DFT (PBEsol) predicts that Ir3Sn2Pb in #155 has a formation energy of 0.0 eV/atom.
r2SCAN+rVV10 predicts that Cs4GeSb2Cl12 in #166 has a formation energy of -1.7 eV/atom.
r2SCAN meta-GGA predicts that ZnAl2 in #164 has a formation energy of 0.0 eV/atom.
Measurements on CdSe (P63mc) find a formation enthalpy of -136 kJ/mol (α (hexagonal), 298 K). r2SCANh predicts that wurtzite CdSe has a formation energy of -0.8 eV/atom.